Calculated properties

SevenNet-0 (machine-learned potential) run on Th2Zn in I4/mcm, No. 140 finished: unit cell volume = 323.5 Å³, number of formula units Z = 4, volume per atom = 26.96 Å³